DFT results

AlN [R3m], -1.6% uniaxial strain along [0001] | rSCAN | elastic strain energy 3.533 meV atom⁻¹ | uniaxial stress σ (positive in tension) -6.717 GPa
CuAgHgSnTe4 [No. 82], +2.25% isotropic strain within the (001) plane | SevenNet-0 (machine-learned potential) | elastic strain energy 4.796 meV atom⁻¹ | mean in-plane stress σ_∥ (positive = tensile) 1.036 GPa